Formula, Space group, Theory, Heat capacity at constant pressure at 300 K (r2SCAN) [J/(mol K)]
Ti3Co2Cd, Fd-3m, "r²SCAN, quasi-harmonic to first order, at constant pressure, with the electrons' part, if any", 144.0
Cu₂SiSe₂S, Cmc2₁, "r²SCAN+rVV10, quasi-harmonic to first order, at constant pressure, with the electrons' part, if any", 137.4